Ti3CNS [P-3m1] | r2SCAN meta-GGA | E_f -1.5 eV per atom
LiNi2Mn [Fm-3m] | MACE-MPA-0 (machine-learned potential) | E_f 0.0 eV per atom